First-principles data

formula, symmetry, case, method, result
Mg2 N4 Sb1 Sc1, Pmn21, -, evGW@r²SCAN, calculated lowest direct bandgap 4.132 eV
Ruddlesden-Popper strontium orthotitanate, -, +0.5% (110) biaxial strain, HSE06, calculated lowest direct bandgap 3.738 eV; strain energy E_s 0.461 meV/atom; ⟨σ_∥⟩ (tension positive) 1.396 GPa